Calculated properties

Task: estimate the PET-OMat-S (machine-learned potential) result for Fe<sub>3</sub>Ir in #123.
Answer: unit cell volume 51.21 Å³ and number of formula units Z 1

Task: estimate the AM05 result for Cs<sub>2</sub>Pb<sub>2</sub>I<sub>3</sub>Cl<sub>2</sub>Br in #38.
Answer: unit cell volume (20 atoms) 856.6 Å³

Q: What does MACE-MPA-0 (machine-learned potential) give for TiNbO<sub>4</sub> in #65?
A: The unit cell volume (12 atoms) is 138.3 Å³ and the volume per atom is 11.52 Å³.

Task: estimate the PET-OMat-S+D3(BJ) (machine-learned potential) result for In<sub>2</sub>Ga<sub>2</sub>Te<sub>5</sub>Se in #8.
Answer: unit cell volume 610.6 Å³, number of atoms in the cell 20 and volume per atom 30.53 Å³